DFT results

r2SCAN with HSE06 band edges gives tin replacing titanium in O₆Pb₂TiZr (R3m, #160) (in the growth that favours it most) an E_form (EF at midgap) of 0.11 eV.
r2SCAN predicts that Mg2Ga (P4/nmm) (on the lattice of Mg2Si) has an out-of-plane (c-axis) ρλ product of 18.23 10⁻¹⁶ Ω m².
r2SCAN predicts that Al₄Ta (I4/m, #87) has an unscreened plasma frequency of 4.25 eV, a Fermi-surface rms average of vF of 4.55 ×10⁵ m/s, a product of resistivity and mean free path of 13.2 ×10⁻¹⁶ Ω m², a minimum plasma energy ħω_p of 3.34 eV, a maximum Drude plasma frequency of 4.63 eV and a ρ0λ along the best axis of 11.2 ×10⁻¹⁶ Ω m².
r2SCAN gives the (101) facet of AlCu₂GaSe₄ (I4̄, #82) (top layer Cu, then Se, Cu, Se and Ga and, on the other side, top layer Se, then Al, Se and Ga) a mean E_surf of 0.50 J m⁻² and a directionally averaged mean tensile surface stress f of 0.0 N/m.
HSE06 predicts that GeSeY (I4/mmm, #139) has a calculated bandgap of 0.0 eV.
PBEsol predicts that TmZn₂ (Imma, #74) has a calculated bandgap of 0.0 eV.
r2SCAN predicts that TiNb4Mo (P-3m1) has a DOS at the Fermi level of 1.30 per eV per atom.
r2SCAN predicts that Sc₃Ti₂Zn₃ (Immm, #71) (remark: With all its spins parallel, the crystal lies 8.0 meV per spin above this order in r2SCAN, which is far less than in the model. So its spins don't follow the model, and none of these values can be relied on) has a θCW of -110 K.